First-principles data

- ZnMgO2 [P-4m2]: PBEsol electron band mass 0.26 m_e
- Ti2HfSiO8 [C2/m]: mBJ (remark: doubtful) electron band mass 1.58 m_e
- InAlN2 [R3m], +3% biaxial strain in the (0001) plane, other dimensions held: PBEsol electron band mass 0.11 m_e
- WZrO5 [I4mm]: LDA electron band mass 0.41 m_e
- zinc-blende AlP: LDA (VWN) electron band mass 0.32 m_e
- BPS4 [I222]: r2SCAN+rVV10 electron band mass 1.05 m_e
- SbOI [P4/nmm]: r²SCAN electron band mass 0.30 m_e
- BaSb2O6 [P-31m], lattice fixed to that of SrSb2O6: LDA electron band mass 0.40 m_e
- delafossite AlCuO2 [R-3m]: r²SCAN electron band mass 0.75 m_e
- Rb2ZrWCl6 [P-3m1]: PBEsol electron band mass 0.09 m_e
- wurtzite CdS [P6_3mc]: PBEsol electron band mass 0.12 m_e; vs experiment: electron mass = 0.21 m_e (hexagonal)
- BaAg2S2 [I4/mmm]: r²SCAN electron band mass 0.22 m_e
- CdHg5Te6 [C2], +3% biaxial strain in the (001) plane, other dimensions held: PBE electron band mass 0.37 m_e
- Al2InAs2Sb [I-4m2]: PBE electron band mass 0.05 m_e
- Ba2ZrTiO6 [P4/mmm], +3% shear strain between [001] and [110]: PBE electron band mass 0.62 m_e
- Cu2ICl [P-4m2]: PBE electron band mass 0.19 m_e